Computed values

[r²SCAN] K2CeSi6O15 (space group C2/c): electron effective mass for density of states calculations = 37 m_e, N_C (300 K) = 5.6e+21 cm⁻³, energy separation to the next conduction band = 0.00 eV, hole mass = 9.5 m_e, hole DOS mass m_dh = 13 m_e, valence-band effective DOS at 300 K = 1.2e+21 cm⁻³